DFT results

Within PBEsol, ordered In₀.₂Al₀.₈Sb (space group #119) (under biaxial strain of -0.8% in the (001) plane) is found to have an energy relative to the unstrained cell of 0.929 meV/atom and a mean in-plane stress, positive in tension of -0.622 GPa. lonsdaleite Si (+3% (10-10) biaxial strain, out-of-plane dimension fixed) was studied in GFN1-xTB (tight binding), where its energy relative to the unstrained cell equals 21.72 meV/atom and its mean in-plane stress, positive in tension equals 4.686 GPa. Within r2SCAN+rVV10+SOC, Mg2SnPbS2Se2 (space group Cm) (-1% uniaxial strain along [001]) is found to have an energy relative to the unstrained cell of 0.417 meV/atom and a uniaxial stress, positive in tension of -0.581 GPa. LiNbO3-type ZnTiO3 (space group R3c) (+3% biaxial strain in the (0001) plane) was studied in r2SCAN, where its energy relative to the unstrained cell equals 22.23 meV/atom and its mean in-plane stress, positive in tension equals 11.28 GPa. In₃BN₂P₂ (space group #115) (under biaxial strain of -1.5% in the (001) plane) was studied in PET-OMAD-S (machine-learned potential), where its energy relative to the unstrained cell equals 3.658 meV/atom and its mean in-plane stress, positive in tension equals -2.321 GPa. Within r2SCAN, SnIn₂ZnO₆ (space group #146) (uniaxial [0001] strain of +2.4%, laterally clamped) is found to have an energy relative to the unstrained cell of 4.659 meV/atom and a uniaxial stress, positive in tension of 5.061 GPa. Within PET-OMAD-S (machine-learned potential), In₄AgNi₃ (space group #229) (+2.25% shear deformation between [001] and [110]) is found to have an energy relative to the unstrained cell of 1.255 meV/atom and a shear stress of 1.126 GPa. Bi₃SbS₃ (space group #11) (+2% (100) biaxial strain, out-of-plane dimension fixed) was studied in PET-MAD-S 1.6 (machine-learned potential), where its energy relative to the unstrained cell equals 3.171 meV/atom and its mean in-plane stress, positive in tension equals 0.774 GPa. Within MS0, rhombohedral NbKO₃ (under biaxial strain of +0.8% in the (11-20) plane) is found to have an energy relative to the unstrained cell of 0.906 meV/atom and a mean in-plane stress, positive in tension of 1.700 GPa. Within PBEsol, Al₃AgAs₂Te₂ (space group #115) (under biaxial strain of -1.6% in the (100) plane) is found to have an energy relative to the unstrained cell of 4.669 meV/atom and a mean in-plane stress, positive in tension of -1.789 GPa. Ba₃As₂Sb (space group #189) (under biaxial strain of -3.6% in the (10-10) plane) was studied in PET-OMat-S (machine-learned potential), where its energy relative to the unstrained cell equals 14.21 meV/atom and its mean in-plane stress, positive in tension equals -1.724 GPa. Within PET-OMAD-S (machine-learned potential), AgNi₄Se₈ (space group #216) (+2.4% strain applied along the [111] axis) is found to have an energy relative to the unstrained cell of 2.088 meV/atom and a uniaxial stress, positive in tension of 1.439 GPa. Si₅C₃ (space group #121) (+3% strain applied along the [001] axis) was studied in SevenNet-l3i5 (machine-learned potential), where its energy relative to the unstrained cell equals 5.099 meV/atom and its uniaxial stress, positive in tension equals 4.369 GPa. Within EAM (force field), AlTa₅ (space group #65) (+1.5% strain applied along the [010] axis) (remark: doubtful: it relaxed to a cell whose proportions differ from the given one's by over 8%) is found to have an energy relative to the unstrained cell of 2.091 meV/atom and a uniaxial stress, positive in tension of 2.487 GPa. Within MEAM (force field), Ni₂CoFeMn₂ (space group #156) (+4.5% shear deformation between [11-20] and [1-100]) is found to have an energy relative to the unstrained cell of 4.594 meV/atom and a shear stress of 2.824 GPa. Within PET-OMAD-S (machine-learned potential), Cs2SrCdCl6 (space group Fm-3m) (+1.6% biaxial strain in the (110) plane) is found to have an energy relative to the unstrained cell of 2.041 meV/atom and a mean in-plane stress, positive in tension of 0.630 GPa. Within PBEsol, ZnBaTe₂O₇ (space group #40) (under biaxial strain of -2% in the (001) plane) is found to have an energy relative to the unstrained cell of 7.041 meV/atom and a mean in-plane stress, positive in tension of -4.107 GPa. Mg5ZnTe6 (space group P-31m) (+2% uniaxial strain along [0001]) was studied in PBEsol, where its energy relative to the unstrained cell equals 2.390 meV/atom and its uniaxial stress, positive in tension equals 1.388 GPa. Within r2SCAN+D3(BJ), rhombohedral Bi₂Te₃ (uniaxial [1-100] strain of -3.6%, laterally clamped) is found to have an energy relative to the unstrained cell of 10.60 meV/atom and a uniaxial stress, positive in tension of -2.790 GPa. Within EAM (force field), Fe6Co2Pt3Ni (space group Amm2) (+0.75% biaxial strain in the (100) plane) is found to have an energy relative to the unstrained cell of 0.303 meV/atom and a mean in-plane stress, positive in tension of 0.521 GPa. BeZn3Te4 (space group P-43m) (+3% biaxial strain in the (001) plane) was studied in TM, where its energy relative to the unstrained cell equals 10.15 meV/atom and its mean in-plane stress, positive in tension equals 1.980 GPa. Within MACE-MPA-0 (machine-learned potential), MoCs₃O₃H₃ (space group #146) (uniaxial [1-100] strain of +2%, laterally clamped) is found to have an energy relative to the unstrained cell of 1.040 meV/atom and a uniaxial stress, positive in tension of 0.771 GPa. ordered Ge₀.₁₂₅Si₀.₈₇₅ (space group #8) (under biaxial strain of -1.6% in the (001) plane) was studied in r2SCAN, where its energy relative to the unstrained cell equals 6.662 meV/atom and its mean in-plane stress, positive in tension equals -3.323 GPa. Within PET-OMat-S (machine-learned potential), SrHOF (space group P63mc) (+1.5% shear strain between [1-100] and [11-20]) is found to have an energy relative to the unstrained cell of 0.155 meV/atom and a shear stress of 0.283 GPa.